BaAg2Sb2 in #139 | r2SCAN | net spin moment: 0.00 μB/atom